Calculated properties

Y3VFe8 (R3m) by DFT (r2SCAN) -> bulk elastic modulus 106 GPa
SnGaGe2 (I-42d) by DFT (r2SCAN) -> maximum ρλ over the transport axes 16.0 ×10⁻¹⁶ Ω m²
wurtzite indium antimonide, Sb(In), under the most favorable growth conditions for the defect by r2SCAN+rVV10 with HSE06 band edges -> defect formation energy with EF halfway between the VBM and CBM 1.21 eV
NpCs2O2Br4 (C2/m) by r2SCAN+rVV10 -> density-of-states mass of conduction electrons 24 m_e, Nc at 300 K 3e+21 cm^-3, energy difference from the first conduction band to the next with the same spin 0.02 eV, density-of-states mass md* for holes 25 m_e, effective density of states for holes at T = 300 K 3.2e+21 cm^-3, energy separation to the next valence band of the same spin 0.17 eV
VMoTe4 (P-6m2) by DFT (LDA) -> largest single-site spin moment (m_max) 0.721 μ_B
Ga6Pd7Sc4 (Im-3m) by DFT (r2SCAN) -> Re(ε) at 633 nm -5.1, imaginary part of the dielectric function at 633 nm 13
Zn5S2SeTe2 (R3m) by Stillinger-Weber (force field) -> frequency of the lowest Γ-point optical mode (negative values denote imaginary frequencies) 42.48 cm-1
Pt5PdMg2 (Pbam) by DFT (r2SCAN) -> palladium 4d occupation number per atom 9.4, centre of gravity of the occupied Pd 4d states with respect to the Fermi energy -2.96 eV, platinum 5d occupation number per atom 9.1, centre of gravity of the occupied Pt 5d states with respect to the Fermi energy -3.25 eV
HgAu2Cs2 (C2/c) by r2SCAN + SOC -> valence-band spin splitting Δv 0.00 meV, valence-band spin-splitting coefficient α 0.00 eV Å, SOC-induced conduction-band spin splitting 0.00 meV, k-linear conduction-band spin-splitting coefficient 0.00 eV Å
Li2TeCl6 (P-31m) by r2SCAN+rVV10 -> ρ_calc 2.84 g/cm3, decomposition energy (negative if stable) 9 meV/atom, energy of cohesion 2.89 eV per atom
AlAg2CaSe4 (I222) by PET-OMat-S (machine-learned potential) -> frequency of the lowest Γ-point optical mode (negative values denote imaginary frequencies) 41.63 cm-1
La6Ru2RhAu (R3) by DFT (r2SCAN) -> DOS at EF 0.55 per eV per atom